Formula	Method	Theoretical lower sheet's gap [eV]	Theoretical upper sheet's gap [eV]
PtTeS/MoSSe bilayer	HSE06 with r2SCAN's spin-orbit shift	1.94	1.23